Simulation summary

DFT (r2SCAN) predicts that copper germanium selenide (space group P31m, no. 157) has a mean Bader basin volume (Cu) of 14.9 Å³, a mean Bader basin volume (Ge) of 18.2 Å³ and a mean Bader basin volume (Se) of 27.6 Å³.

DFT (r2SCAN) gives BrGd3S8Si2 (space group C2/c, no. 15) a mean Bader basin volume (Gd) of 16.9 Å³, a mean Bader basin volume (Si) of 5.2 Å³, a mean Bader basin volume (S) of 27.2 Å³ and a mean Bader basin volume (Br) of 35.8 Å³.

r²SCAN+rVV10 predicts that La2AlSe (space group Cmcm) has a mean Bader basin volume (La) of 25.9 Å³, a mean Bader basin volume (Al) of 31.0 Å³ and a mean Bader basin volume (Se) of 34.0 Å³.

r²SCAN+rVV10 predicts that CoPtSe4 (space group C2/m, no. 12) has a mean Bader basin volume (Co) of 10.4 Å³, a mean Bader basin volume (Pt) of 17.7 Å³ and a mean Bader basin volume (Se) of 21.6 Å³.

r²SCAN+U predicts that MnPtSnO6 (space group P42nm) has a mean Bader basin volume (Mn) of 6.9 Å³, a mean Bader basin volume (Pt) of 12.3 Å³, a mean Bader basin volume (Sn) of 9.6 Å³ and a mean Bader basin volume (O) of 11.3 Å³.

DFT (r2SCAN) predicts that MoN8Na4U3 (space group R-3m, no. 166) has a mean Bader basin volume (Na) of 8.7 Å³, a mean Bader basin volume (U) of 15.8 Å³, a mean Bader basin volume (Mo) of 14.4 Å³ and a mean Bader basin volume (N) of 16.0 Å³.

DFT (r2SCAN) predicts that ruthenium disulfide (space group Pnnm, no. 58) has a mean Bader basin volume (Ru) of 13.8 Å³ and a mean Bader basin volume (S) of 16.2 Å³.

r²SCAN+rVV10 predicts that β-antimony telluride has a mean Bader basin volume (Sb) of 27.6 Å³ and a mean Bader basin volume (Te) of 34.5 Å³.

DFT (r2SCAN) predicts that Ba3Rh6PtB2 (space group R-3m) has a mean Bader basin volume (Ba) of 21.8 Å³, a mean Bader basin volume (Rh) of 18.0 Å³, a mean Bader basin volume (Pt) of 23.2 Å³ and a mean Bader basin volume (B) of 7.3 Å³.

r²SCAN+rVV10 predicts that germanium diselenide (space group Ibam, no. 72) has a mean Bader basin volume (Ge) of 15.3 Å³ and a mean Bader basin volume (Se) of 35.9 Å³.

r²SCAN+U predicts that O6PuTeTl (space group Ima2, no. 46) has a mean Bader basin volume (Tl) of 35.0 Å³, a mean Bader basin volume (Pu) of 14.7 Å³, a mean Bader basin volume (Te) of 8.5 Å³ and a mean Bader basin volume (O) of 15.5 Å³.

DFT (r2SCAN) predicts that AsC3Nb4 (space group P63/mmc, no. 194) has a mean Bader basin volume (Nb) of 11.7 Å³, a mean Bader basin volume (C) of 11.8 Å³ and a mean Bader basin volume (As) of 19.6 Å³.

r²SCAN+rVV10 gives Ge2MnNa2Se6 (space group I4/mcm, no. 140) a mean Bader basin volume (Na) of 10.8 Å³, a mean Bader basin volume (Mn) of 15.0 Å³, a mean Bader basin volume (Ge) of 14.9 Å³ and a mean Bader basin volume (Se) of 35.8 Å³.

DFT (r2SCAN) predicts that Ca2Ge3Ir2Zn (space group Cm, no. 8) has a mean Bader basin volume (Ca) of 13.4 Å³, a mean Bader basin volume (Ir) of 24.1 Å³, a mean Bader basin volume (Zn) of 17.1 Å³ and a mean Bader basin volume (Ge) of 19.7 Å³.

DFT (r2SCAN) predicts that Nb5P4Pd4 (space group I4/m, no. 87) has a mean Bader basin volume (Nb) of 14.2 Å³, a mean Bader basin volume (Pd) of 15.6 Å³ and a mean Bader basin volume (P) of 15.6 Å³.

DFT (r2SCAN) gives Sr2Al7Ge (space group P4mm) a mean Bader basin volume (Sr) of 19.7 Å³, a mean Bader basin volume (Al) of 20.9 Å³ and a mean Bader basin volume (Ge) of 34.3 Å³.

DFT (r2SCAN) predicts that Co5Si (space group Cmmm, no. 65) has a mean Bader basin volume (Co) of 10.8 Å³ and a mean Bader basin volume (Si) of 11.1 Å³.

DFT (r2SCAN) predicts that InMg8 (space group I4/mmm, no. 139) has a mean Bader basin volume (Mg) of 18.4 Å³ and a mean Bader basin volume (In) of 55.2 Å³.

DFT (r2SCAN) predicts that Na2NpO6Y (space group P21/c, no. 14) has a mean Bader basin volume (Na) of 8.5 Å³, a mean Bader basin volume (Y) of 12.5 Å³, a mean Bader basin volume (Np) of 13.1 Å³ and a mean Bader basin volume (O) of 15.6 Å³.

DFT (r2SCAN) gives N3NbZr3 (space group Cmcm, no. 63) a mean Bader basin volume (Zr) of 12.7 Å³, a mean Bader basin volume (Nb) of 19.0 Å³ and a mean Bader basin volume (N) of 12.0 Å³.

DFT (r2SCAN) gives orthorhombic MnCoSi (space group Pnma) a mean Bader basin volume (Mn) of 10.7 Å³, a mean Bader basin volume (Co) of 12.7 Å³ and a mean Bader basin volume (Si) of 12.6 Å³.

DFT (r2SCAN) predicts that Au3Ga8Mg3 (space group Immm, no. 71) has a mean Bader basin volume (Mg) of 7.2 Å³, a mean Bader basin volume (Au) of 23.6 Å³ and a mean Bader basin volume (Ga) of 20.0 Å³.

DFT (r2SCAN) predicts that Nb5Rh4Pd (space group P4/mmm) has a mean Bader basin volume (Nb) of 13.8 Å³, a mean Bader basin volume (Rh) of 17.5 Å³ and a mean Bader basin volume (Pd) of 18.2 Å³.

r²SCAN+U gives Ca2Mn2O7 (space group P-1, no. 2) a mean Bader basin volume (Ca) of 11.9 Å³, a mean Bader basin volume (Mn) of 7.4 Å³ and a mean Bader basin volume (O) of 14.5 Å³.